Simulation summary

With GGA-PBEsol, we obtain for MgHfF6 in Fm-3m a shear modulus (Hill average) of 38.17 GPa, a Young's modulus (Hill average) of 98.54 GPa, an elastic constant C11 of 192.6 GPa, an elastic constant C12 of 21.51 GPa and an elastic constant C44 of 20.70 GPa.